DFT results

Formula; Space group; Theory; Unit-cell volume (hexagonal axes) [Å³]; Number of formula units Z; Volume per atom [Å³]
BaSrNF; R3m, #160; DFT-PBEsol; 242.1; 3; 20.18